NiAgIr2 (space group P4/mmm) (in the unit cell of NiAgCu2) was studied in DFT-PBE, where its density of electronic states g(E) within roughly 0.2 eV on either side of the Fermi level equals 1.209 states/eV per atom and its maximum site-projected spin moment equals 0.000 μB.